Computed values

We ran r²SCAN on type-I clathrate Ba4Si23 and found that its real part of the dielectric constant at a wavelength of 633 nm is 6.4 and its imaginary part of the dielectric function at 633 nm is 5.7.
When IrRh2Ni [#139] is calculated with r²SCAN, the real part of the dielectric constant at a wavelength of 633 nm is -32 and the imaginary part of the dielectric function at 633 nm is 39.
We ran r²SCAN on PdCuZn2 [Pmmn] and found that its real part of the dielectric constant at a wavelength of 633 nm is -13 and its imaginary part of the dielectric function at 633 nm is 6.9.
When In2Ag6Sr [#123] is calculated with r²SCAN, the real part of the dielectric constant at a wavelength of 633 nm is -15 and the imaginary part of the dielectric function at 633 nm is 11.
We ran r²SCAN on AuSc4SiC2 [#187] and found that its real part of the dielectric constant at a wavelength of 633 nm is 7.3 and its imaginary part of the dielectric function at 633 nm is 28.
We ran r²SCAN on Hf4CuS8 [#216] and found that its real part of the dielectric constant at a wavelength of 633 nm is 10 and its imaginary part of the dielectric function at 633 nm is 1.5.
We ran r²SCAN on InNiSr [#12] and found that its real part of the dielectric constant at a wavelength of 633 nm is -4.7 and its imaginary part of the dielectric function at 633 nm is 13.
When La3IrIn5 [P-62m] is calculated with r²SCAN, the real part of the dielectric constant at a wavelength of 633 nm is 7.0 and the imaginary part of the dielectric function at 633 nm is 23.
We ran r²SCAN on AlPdHf2 [#129] and found that its real part of the dielectric constant at a wavelength of 633 nm is -2.4 and its imaginary part of the dielectric function at 633 nm is 19.
When Sn2InIr [#63] is calculated with r²SCAN, the real part of the dielectric constant at a wavelength of 633 nm is 7.1 and the imaginary part of the dielectric function at 633 nm is 33.
We ran r²SCAN on Au3Y4Ge [#25] and found that its real part of the dielectric constant at a wavelength of 633 nm is -4.1 and its imaginary part of the dielectric function at 633 nm is 14.
When Ba3Sn2N2 [P21/m] is calculated with r²SCAN+rVV10, the real part of the dielectric constant at a wavelength of 633 nm is 10 and the imaginary part of the dielectric function at 633 nm is 7.7.
We ran r²SCAN on Sc6IrPt5 [Cmmm] and found that its real part of the dielectric constant at a wavelength of 633 nm is -7.5 and its imaginary part of the dielectric function at 633 nm is 7.7.
We ran r²SCAN on Au5AgLa6 [#71] and found that its real part of the dielectric constant at a wavelength of 633 nm is -4.3 and its imaginary part of the dielectric function at 633 nm is 17.
When Sn4Ag3CuSr2 [#115] is calculated with r²SCAN, the real part of the dielectric constant at a wavelength of 633 nm is -4.6 and the imaginary part of the dielectric function at 633 nm is 7.1.
We ran r²SCAN on Ca2TiPt3Si4 [P-4m2] and found that its real part of the dielectric constant at a wavelength of 633 nm is -3.3 and its imaginary part of the dielectric function at 633 nm is 26.
When Sn2GaIn2 [#12] is calculated with r²SCAN, the real part of the dielectric constant at a wavelength of 633 nm is -46 and the imaginary part of the dielectric function at 633 nm is 21.
When In5Cu2La4 [#10] is calculated with r²SCAN, the real part of the dielectric constant at a wavelength of 633 nm is -6.5 and the imaginary part of the dielectric function at 633 nm is 19.
When PtSc2Si [#38] is calculated with r²SCAN, the real part of the dielectric constant at a wavelength of 633 nm is -0.46 and the imaginary part of the dielectric function at 633 nm is 21.
We ran r²SCAN+rVV10 on In4Sn3Bi2 [C2/m] and found that its real part of the dielectric constant at a wavelength of 633 nm is -30 and its imaginary part of the dielectric function at 633 nm is 25.
We ran r²SCAN+rVV10 on ScSrSb [#129] and found that its real part of the dielectric constant at a wavelength of 633 nm is 5.4 and its imaginary part of the dielectric function at 633 nm is 5.6.
We ran r²SCAN on Cu2TaHfSi4 [#99] and found that its real part of the dielectric constant at a wavelength of 633 nm is 4.0 and its imaginary part of the dielectric function at 633 nm is 33.
We ran r²SCAN on Ga2In9Sr3 [#71] and found that its real part of the dielectric constant at a wavelength of 633 nm is -8.1 and its imaginary part of the dielectric function at 633 nm is 25.
When Zn4Cu4Sr3 [#71] is calculated with r²SCAN, the real part of the dielectric constant at a wavelength of 633 nm is -13 and the imaginary part of the dielectric function at 633 nm is 10.